Calculated properties

According to r2SCAN+rVV10, C14H16N14Zn (No. 12) has a mh at 8° to [001] of 5.3 m_0, a hole effective mass at 8° from the normal to the bc plane of 10 m_0 and a hole mass along the b-axis of 28 m_0.
At the r²SCAN level, GaNiTb (No. 62) shows a modulus of elasticity in shear of 26 GPa and an elastic modulus (E) of 71 GPa.
According to r²SCAN, Zr4Ge3Si (Pmm2) has a D_calc of 6.87 g/cm^3, an energy relative to competing phases of 17 meV/atom, an E_coh per atom of 5.77 eV/atom and a Fermi-level density of states of 0.26 per eV per atom.
According to r2SCAN+rVV10, NiTa2Se6 (No. 12) has an EFG Vzz (Ni) of -9.14 ×10²¹ V/m², an asymmetry parameter of the electric field gradient at Ni of 0.17, a Ni quadrupolar coupling magnitude of 35.8 MHz, a highest Ni NQR frequency of 18.0 MHz, an EFG Vzz (Ta) of -9.11 ×10²¹ V/m² and an asymmetry parameter of the electric field gradient at Ta of 0.89.
According to r²SCAN, YRu3Si7 (R-3c) has an EFG Vzz (Y) of 4.82 ×10²¹ V/m², an asymmetry parameter of the electric field gradient at Y of 0.00, an EFG Vzz (Ru) of -2.54 ×10²¹ V/m², an asymmetry parameter of the electric field gradient at Ru of 0.71, a Ru quadrupolar coupling magnitude of 28.3 MHz and a highest Ru NQR frequency of 7.85 MHz.
At the HSE06 level, ordered WSe0.25Te1.75 (No. 8) (+1.6% strain applied along the [001] axis) shows a theoretical band gap Eg of 1.1 eV.
According to PBEsol, powellite (calcium molybdate) (+1% (001) biaxial strain) has a minimum optical phonon frequency ω_min at the Γ point (imaginary modes negative) of 107.7 cm⁻¹, an ε∞ (isotropic average) of 4.048, a n∞ (orientational average) of 2.012 and a signed birefringence (nε − nω) of 0.010. Experimentally, unstrained CaMoO4 (I41/a) has a refractive index of 1.97. Experimentally, unstrained CaMoO4 (powellite, I41/a) has a size of the birefringence of 0.011 (at 589 nm).
At the r²SCAN level, BiSbCl8 (No. 62) shows a D_calc of 3.16 g/cm^3, an energy relative to competing phases of 6 meV/atom and an E_coh per atom of 2.45 eV/atom.
According to r2SCAN-L, Ti6IrBi (Pm-3) (+1% biaxial strain in the (001) plane) has a density of states N(E) averaged over approximately EF ± 0.2 eV of 1.085 states/eV per atom.
At the PBEsol level, ordered W0.75Mo0.25Ta2 (No. 71) (under an applied pressure of 16 GPa) (remark: without LO-TO splitting) shows a highest-frequency Γ mode without LO–TO splitting of 238 cm⁻¹.
At the r2SCAN+rVV10 level, the (0 1 0) Sc2TeS2 surface (No. 71) (Sc2TeS2-terminated, with Sc2TeS2 beneath) shows a theoretical electronic band gap of the surface of 1.04 eV.
According to r2SCAN+SOC, CuTe2Br (No. 14) (remark: The undoped crystal's own electrons and holes change the coefficient by 10 μV/K or more up to 10¹⁸ per cm³ at 600 K and up to 10²⁰ at 900 K, and the second set's often at heavier doping and lower temperature too. Those values, of which some even have their sign reversed, hang on the gap, and on giving electrons and holes the same relaxation time. r2SCAN usually makes a gap too narrow. HSE06 gives these bands a gap of 1.25 eV) has a σ/τ (undoped, best-conducting axis, 600 K) of 0.014 ×10¹⁸ per Ω m s, a σ/τ (undoped, best-conducting axis, 900 K) of 0.23 ×10¹⁸ per Ω m s, an undoped conductivity-to-relaxation-time ratio in the second most conductive principal direction at 600 K of 0.014 ×10¹⁸ per Ω m s, an undoped conductivity-to-relaxation-time ratio in the second most conductive principal direction at 900 K of 0.22 ×10¹⁸ per Ω m s, an undoped conductivity-to-relaxation-time ratio in the third most conductive principal direction at 600 K of 0.0064 ×10¹⁸ per Ω m s and an undoped conductivity-to-relaxation-time ratio in the third most conductive principal direction at 900 K of 0.094 ×10¹⁸ per Ω m s.
According to HSE06, rhombohedral Cr2S3 (R-3) (temperature: 300) has a 4ph share of the total scattering rate of heat-carrying phonons at room temperature (HSE06 phonon BTE) of 3.6 % and a Λ at κ_cum/κL = 0.5 (HSE06 phonon BTE, 300 K) of 81.5 nm.
At the HSE06 level, ZnIn2O4 (Imma) shows a theoretical band gap Eg of 2.1 eV.
According to PBEsol, the (1 0 0) Ru2ScP2 surface (No. 139) (6.0 Å thick) has an electron work function of 4.6 eV.
At the r2SCAN+rVV10 level, La6SiP2S3 (No. 12) (remark: metallic, and in good metals electrons carry most of the heat) shows a bulk modulus divided by modulus of rigidity of 1.72, a speed of sound (longitudinal) of 5.13 km s⁻¹, a vt of 2.94 km s⁻¹, a mean sound velocity vm of 3.26 km s⁻¹, a TD of 324 K and a minimum phonon thermal conductivity of 0.68 W/mK.